- ZnPd2Mn [#51]: DFT (r2SCAN) degree of spin polarisation of a current flowing in the best direction 25 %, max. AM spin splitting 1.17 eV, mean altermagnetic spin-splitting energy ⟨ΔE⟩ 0.124 eV, energy gain of the most stable altermagnetic configuration over the lowest non-altermagnetic one 8.5 meV per magnetic atom